{"compound": "F₄O₂P₂", "space_group": "P2₁/m, No. 11", "method": "r²SCAN+rVV10", "volume of the unit cell [Å³]": 235.0, "number of formula units Z": 2}
{"compound": "ZnCd3STe3", "space_group": "P3m1", "method": "DFT (PBEsol)", "cell volume [Å³]": 240.5, "number of atoms in the cell": 8, "volume per atom [Å³]": 30.07}
{"compound": "Ni5PtCo2", "space_group": "I4/mmm", "method": "DFT (r2SCAN)", "volume of the conventional unit cell [Å³]": 182.1, "number of formula units Z": 2}
{"compound": "AlF₆Sc", "space_group": "R-3, No. 148", "method": "DFT (r2SCAN)", "unit cell volume (hexagonal axes) [Å³]": 309.2, "number of atoms in the cell": 24, "volume per atom [Å³]": 12.88}